formula	space group	functional	result
rock-salt zinc telluride	-	r2SCAN meta-GGA	volume of the conventional unit cell (8 atoms) 188.0 Å³
InTe (indium(II) telluride)	C2/m	DFT (PBEsol)	volume of the conventional unit cell 241.4 Å³; number of atoms in the cell 8
LuScIn2N4	P2/m	PET-OMAD-S (machine-learned potential)	volume of the conventional unit cell 98.07 Å³; number of atoms in the cell 8; volume per atom 12.26 Å³
CaFeO₂Cl	Cmcm	r2SCAN+U	volume of the conventional unit cell 330.2 Å³; number of formula units Z 4; volume per atom 16.51 Å³